Ba4As5P7 in P1
functional: HSE06
unit cell volume (16 atoms): 429.8 Å³

MgZnTe2 in P3m1
functional: PET-OMat-S+D3(BJ) (machine-learned potential)
unit-cell volume: 122.5 Å³
number of formula units Z: 1

Pb4Se3Te in P4mm
functional: rev-vdW-DF2
volume of the unit cell (8 atoms): 246.3 Å³
volume per atom: 30.78 Å³

zinc-blende cadmium telluride in F-43m
functional: optB88-vdW
volume of the conventional unit cell (8 atoms): 285.7 Å³

calcium chloride (CaCl2) in Pa-3
functional: r2SCAN
cell volume: 310.0 Å³
number of formula units Z: 4

MoCo in R-3m
functional: r2SCAN
remark: not the ground state
unit cell volume (hexagonal axes, 6 atoms): 81.45 Å³

KRbSn2O3 in R-3m
functional: PBE+D3(BJ)
volume of the unit cell (hexagonal axes): 468.8 Å³
number of atoms in the cell: 21
volume per atom: 22.32 Å³

Be2GeSiAs4 in I-4
functional: HSE06
unit-cell volume: 308.5 Å³
number of formula units Z: 2
volume per atom: 19.28 Å³

Ba2HfPoO6 in Fm-3m
functional: HSE06
unit cell volume: 632.0 Å³
number of atoms in the cell: 40

Zn4Se3Te in P3m1
functional: PET-MAD-S 1.6 (machine-learned potential)
unit cell volume: 193.4 Å³
number of formula units Z: 1

chalcopyrite silver gallium telluride
functional: rev-vdW-DF2
unit cell volume: 493.3 Å³
number of atoms in the cell: 16

anticotunnite sodium sulphide
functional: PBEsol
unit-cell volume: 252.1 Å³
number of formula units Z: 4
volume per atom: 21.01 Å³

CoCuO4 in I41md
functional: PBEsol
volume of the conventional unit cell: 215.4 Å³
number of atoms in the cell: 24

Mg4Te3O in P-43m
functional: PBEsol
unit cell volume: 208.1 Å³
number of atoms in the cell: 8
volume per atom: 26.01 Å³

Sr4As2O in I4/mmm
functional: r2SCAN
unit cell volume: 384.4 Å³
number of formula units Z: 2
volume per atom: 27.46 Å³

ScThN3 in P4/mbm
functional: r2SCAN
volume of the conventional unit cell (10 atoms): 132.7 Å³